- Ag5MgSbO6 in P-31c: r²SCAN+SOC valence spin splitting 0.00 meV, valence spin splitting coefficient α 0.00 eV Å, conduction spin splitting 0.00 meV, conduction spin splitting coefficient α 0.00 eV Å
- Na2Tl2IrO6 in C2/m: r²SCAN field gradient Vzz (Na) -1.12 ×10²¹ V/m², field gradient's asymmetry (Na) 0.07, quadrupole coupling size (Na) 2.82 MHz, highest NQR line (Na) 1.41 MHz, field gradient Vzz (Tl) 23.2 ×10²¹ V/m², field gradient's asymmetry (Tl) 0.10
- CrRuO4 in I41md: r²SCAN+U net magnetic moment 0.0 μB per atom
- WFe4Al in No. 216: r²SCAN formation energy 0.0 eV per atom
- HfCuAs2 in No. 129: r²SCAN nearest neighbours (Cu–As) 2.52 Å, nearest neighbours (As–As) 2.66 Å, nearest neighbours (Hf–As) 2.79 Å
- ErTiSi in P4/nmm, (101) surface, ending in half a plane of Si over Ti: r²SCAN (remark: 4f moments left out) moment within spheres of topmost atoms (Ti) 0.60 μB
- Nb12RhPt3 in No. 47: r²SCAN (remark: metallic, and in good metals electrons carry most of the heat) bulk over shear modulus 2.42, longitudinal sound speed 5.54 km/s, transverse sound speed 2.86 km/s, mean sound speed 3.20 km/s, Debye temperature 369 K, minimum lattice thermal conductivity 0.94 W/(m K)
- TiCu2Zn in No. 123: r²SCAN plasma frequency 6.39 eV, rms Fermi velocity 6.29 ×10⁵ m/s, resistivity times mean free path 8.06 ×10⁻¹⁶ Ω m², lowest plasma frequency 5.63 eV, highest plasma frequency 6.74 eV, resistivity times mean free path along best axis 7.40 ×10⁻¹⁶ Ω m²
- chalcopyrite CuGaSe2, at 1 GPa: GGA-PBEsol lowest optical phonon at the zone centre (negative if imaginary) 61.75 cm⁻¹, mean lattice thermal conductivity at 300 K 10.34 W/(m K), lattice thermal conductivity across the c axis at 300 K 10.16 W/(m K), lattice thermal conductivity along the c axis at 300 K 10.71 W/(m K), mean lattice thermal conductivity at 300 K with a single isotope of each element 10.47 W/(m K)
- Ti4GePN2 in No. 187: GGA-PBEsol lowest optical phonon at the zone centre (negative if imaginary) 116.0 cm⁻¹, resistivity from phonons at 300 K (in the basal plane) 15.65 μΩ cm, resistivity from phonons at 300 K (along c) 43.08 μΩ cm, electron-phonon coupling constant λ 0.295, electrons' mean free path at 300 K 8.050 nm
- Co2Cu2Ni in No. 2, ordered, space group P-1, 61% unlike pairs: GGA-PBEsol density 9.373 g/cm³, mean distance to the nearest neighbour 2.424 Å, lattice constant a 4.277 Å, lattice constant b 4.329 Å, lattice constant c 6.518 Å
- Ta6CoAl2 in No. 189: r²SCAN unscreened plasma energy of free electrons 3.83 eV, least unscreened plasma energy over polarisations 2.00 eV, lowest plasmon 20.20 eV, sunlight absorbed by an opaque piece 42 %, daylight through a 10 nm film 19 %, width of hyperbolic range 0.00 eV
- LiAgNpCl6 in P-31c: r²SCAN+rVV10 electron mass (in the ab plane) 49 m_e
- KMg(NH)(NH2) in Pnma, electrons: r²SCAN+SOC Seebeck coefficient at 600 K (doping 1e+18 per cm³) -474 μV/K, Seebeck coefficient at 600 K (doping 1e+19 per cm³) -279 μV/K, Seebeck coefficient at 600 K (doping 1e+20 per cm³) -111 μV/K
- RbCoZnH6 in No. 149: r²SCAN+SOC valence spin splitting 38 meV, conduction spin splitting 2 meV
- wurtzite ZnS in No. 186, native S interstitial, in the growth limit that most favours this defect: r²SCAN with HSE06 band edges formation energy with Fermi level at valence band top (charge +2) 1.60 eV, formation energy with Fermi level at valence band top (charge +1) 1.60 eV, formation energy with Fermi level at valence band top (charge 0) 2.24 eV, formation energy with Fermi level at valence band top (charge -1) 5.75 eV, formation energy with Fermi level at valence band top (charge -2) 8.49 eV
- MgZr2N3 in No. 62: r²SCAN (remark: 88% if the elements aren't told apart) share of the equilibrium shape on its main form of face 54 %
- PtAg2CuAl4 in P3m1: r²SCAN volume 16 Å³ per atom
- Zr4VC3N2 in R-3m: PET-OMAD-S (machine-learned potential) (remark: without LO-TO splitting) highest zone-center phonon frequency 660 cm⁻¹
- TiCoSb(110) on a Cu2CdSiTe4(001) substrate: r²SCAN+rVV10 work of separation 1.41 J/m², shortest distance across 2.44 Å, interface dipole -0.22 eV
- AuS in No. 12, at 600 kelvin: r²SCAN+rVV10 cubic forces at classical thermal displacements percent of harmonic 25, four phonon percent of heat carrying phonons scattering 20, tunnelling percent of conductivity 1
- Rb2NiAuBr6 in No. 139: r²SCAN+U+rVV10 electron density of states mass 4.7 m_e, effective density of conduction states at 300 K 2.6e+20 per cm³, distance to the next conduction band of its spin 0.56 eV, hole mass 0.46 m_e, hole density of states mass 1.6 m_e, effective density of valence states at 300 K 5e+19 per cm³
- Ba2Au2Ga in No. 12: r²SCAN mean Bader basin volume (Ba) 29.6 Å³, mean Bader basin volume (Au) 35.5 Å³, mean Bader basin volume (Ga) 24.8 Å³
- CuAu-ordered InGaP2 in No. 115: PBE0@PBE calculated band gap 2.3 eV [lab value: InGaP2 (phase not stated): band gap 1.86 eV (lattice-matched to GaAs; varies with ordering)]
- CaSnS2F in No. 129: r²SCAN+rVV10 nearest neighbours (Ca–F) 2.32 Å, nearest neighbours (Sn–S) 2.40 Å
- TlTaS3 in No. 62, native Ta interstitial: r²SCAN with HSE06 band edges (remark: further charges may be stable) transition level below conduction band (+2/+1) 0.02 eV, transition level below conduction band (+1/0) 0.00 eV
- CsNbO3 in No. 14: r²SCAN shifted to the HSE06 gap refractive index at 589 nm (at 22° from c) 1.90, refractive index at 589 nm (along b) 1.92, refractive index at 589 nm (at 25° from a) 1.94
- Y3As2Te in No. 164: r²SCAN plasma energy in r2SCAN 3.41 eV, resistivity at 300 K of a square wire 8 nm wide in r2SCAN 41.7 μΩ cm, phonon-limited resistivity at 77 K by Ziman's formula in r2SCAN 2.96 μΩ cm, Drude lifetime of the electrons at 300 K in r2SCAN 21.2 fs, rise of the phonon-limited resistivity with temperature at 300 K in r2SCAN 0.363 % per K, ratio of the highest to the lowest resistivity by direction in r2SCAN 2.97
- CaAuZn2Si in No. 107, uniaxially strained by -3.6% along [100]: DFT-LDA lowest optical phonon at the zone centre (negative if imaginary) 96.05 cm⁻¹
- LaNi2(110) on a Ca2Ge(011) substrate: r²SCAN+rVV10 shortest distance across 2.35 Å, interface dipole -0.06 eV
- ferroelectric orthorhombic HfO2, defect pair of Hf-site Zr and interstitial H: r²SCAN metastable transition level above valence band (+1/0) 4.42 eV, metastable transition level above valence band (0/-1) 1.99 eV
- AgAu5Si in No. 123: r²SCAN reflectance (450 nm) 53 %, reflectance (550 nm) 74 %, reflectance (633 nm) 79 %, reflectance (650 nm) 80 %